hexagonal WVS2Se2 in P-6m2, #187 | rVV10 | unit cell volume (6 atoms) 118.4 Å³
TaCr$_2$ in #141 | PET-OMat-S (machine-learned potential) | unit cell volume (12 atoms) 166.3 Å³ | volume per atom 13.86 Å³